{"compound": "La3Si2N3O4", "space_group": "Immm", "method": "PBE", "conventional cell volume [Å³]": 290.1, "number of atoms in the cell": 24}
{"compound": "Mg₃₀CoNbO₃₂", "space_group": "#123", "method": "r2SCAN+U", "conventional cell volume (Z = 1) [Å³]": 603.5}
{"compound": "Fe₄PtNi₃", "space_group": "#160", "method": "PBEsol", "conventional cell volume (hexagonal axes, 24 atoms) [Å³]": 280.5, "volume per atom [Å³]": 11.69}
{"compound": "In₅N₂As₃", "space_group": "#44", "method": "r2SCAN", "conventional cell volume (Z = 2) [Å³]": 449.6}
{"compound": "Hf₂MoC₃", "space_group": "#194", "method": "r2SCAN", "conventional cell volume [Å³]": 139.2, "number of atoms in the cell": 12}
{"compound": "PbNCSCl", "space_group": "#11", "method": "LDA", "conventional cell volume [Å³]": 192.7, "number of formula units Z": 2}
{"compound": "LaNi2B2C", "space_group": "I4/mmm", "method": "r2SCAN", "conventional cell volume (12 atoms) [Å³]": 139.5}
{"compound": "Hf₄Ta₄Ti₇Mn", "space_group": "#215", "method": "PBEsol", "conventional cell volume (16 atoms) [Å³]": 279.7}